Calculated properties

Compound & Space group & Functional & Result \\
\hline
C6H16N2O6P2Pb & C2/c & r2SCAN+rVV10 & elastic constant (C11) 72.1 GPa; elastic constant (C12) 17.3 GPa; elastic constant (C13) 21.5 GPa; elastic constant (C22) 29.6 GPa; elastic constant (C23) 15.5 GPa; elastic constant (C33) 34.3 GPa \\
IrWO5 & I4mm & r2SCAN & lowest optical phonon at the zone centre (negative if imaginary) -283.3 cm⁻¹ \\
CaAu2GaSn & P4/nmm & r2SCAN & interband ε2 (3 eV) 11; interband ε2 (5 eV) 6.5 \\
La$_2$Ni$_2$O$_5$ & C2/c & r2SCAN+U & rms displacement at 298 K (O, a) 0.087 Å; rms displacement at 298 K (O, b) 0.090 Å; rms displacement at 298 K (O, c) 0.106 Å \\